DFT results

According to PBEsol, Al7PAs5Sb (R3m, No. 160) has an electron effective mass of 0.32 m_e.